formula	space group	theory	result
C₂Mn₆O	No. 136	r²SCAN	unit cell volume (Z = 2) 198.5 Å³
Ag₅F₈In	No. 12	PBEsol	unit cell volume 434.7 Å³; number of formula units Z 2
Mg₂N₂Zn	No. 139	r²SCAN	unit cell volume (Z = 2) 118.7 Å³
BaHLuO₂	No. 74	r²SCAN	unit cell volume 310.0 Å³; number of atoms in the cell 20
GeInSe₃	No. 148	HSE06	unit cell volume (hexagonal axes, 30 atoms) 850.5 Å³
Hg₂MgSe₅Zn₂	No. 119	HSEsol	unit cell volume (20 atoms) 506.4 Å³
HoO₄Sb	No. 2	r2SCAN+rVV10	unit cell volume (24 atoms) 293.0 Å³
BaSrTi2O6	Fm-3m	LDA	unit cell volume 477.9 Å³; number of atoms in the cell 40; volume per atom 11.95 Å³
Al₄AsP₃	No. 215	PET-OMat-S (machine-learned potential)	unit cell volume 172.0 Å³; number of atoms in the cell 8
As₂Ga₃In₂Sb₃	No. 160	r²SCAN	unit cell volume (hexagonal axes) 864.4 Å³; number of formula units Z 3; volume per atom 28.81 Å³
YRh2Sn	P4/mmm	r²SCAN	unit cell volume (4 atoms) 72.36 Å³
GaO₄P	No. 82	MACE-MPA-0 (machine-learned potential)	unit cell volume (12 atoms) 192.2 Å³
Bi2Te3O12	P-3m1	r²SCAN	unit cell volume 287.5 Å³; number of formula units Z 1
GaSTeTl	No. 156	vdW-DF-C09	unit cell volume 230.2 Å³; number of atoms in the cell 8; volume per atom 28.78 Å³
Cl₃Ir₂RhTe₃	No. 12	r2SCAN+D4	unit cell volume 856.8 Å³; number of atoms in the cell 36
SSi₂Th₃	No. 71	r²SCAN	unit cell volume 317.4 Å³; number of formula units Z 2
HfO₆Th₂	No. 13	r²SCAN	unit cell volume (Z = 2) 250.9 Å³; volume per atom 13.94 Å³
InPd	No. 166	WC	unit cell volume (hexagonal axes) 105.3 Å³; number of formula units Z 3
In₂MoO₈Ti	No. 3	r2SCANh	unit cell volume (Z = 1) 138.4 Å³
Ba2(SO4)2·H2O	P31	r²SCAN	unit cell volume 649.8 Å³; number of atoms in the cell 45; volume per atom 14.44 Å³
La₃Mg₃NiPd₂	No. 189	r²SCAN	unit cell volume 211.7 Å³; number of atoms in the cell 9
Hg₅S₃Se₂	No. 160	Stillinger-Weber (force field)	unit cell volume (hexagonal axes, 30 atoms) 788.0 Å³
orthogersdorffite (AsNiS)	-	PBEsol	unit cell volume (Z = 4) 176.4 Å³
Cr3Rh7	C2/m	r²SCAN	unit cell volume 271.4 Å³; number of atoms in the cell 20; volume per atom 13.57 Å³
Al₂GaInP₄	No. 25	PET-MAD-S 1.6 (machine-learned potential)	unit cell volume 173.1 Å³; number of formula units Z 1; volume per atom 21.64 Å³
Cd₃Os₄Si₃	No. 12	PET-MAD-S 1.6 (machine-learned potential)	unit cell volume 299.7 Å³; number of formula units Z 2; volume per atom 14.99 Å³
P₂ReW	No. 25	revPBE	unit cell volume 58.71 Å³; number of atoms in the cell 4
Cu₂PtSc₃	No. 164	PBEsol	unit cell volume 201.5 Å³; number of atoms in the cell 12; volume per atom 16.79 Å³
GeO₂	No. 194	WC	unit cell volume 258.8 Å³; number of formula units Z 4
HfSiSe	P4/nmm	r²SCAN	unit cell volume 115.7 Å³; number of atoms in the cell 6
CaRu₂Si₂Y	No. 99	BEEF-vdW	unit cell volume (6 atoms) 118.2 Å³
GeIr	No. 62	r2SCAN+rVV10	unit cell volume 123.6 Å³; number of atoms in the cell 8; volume per atom 15.45 Å³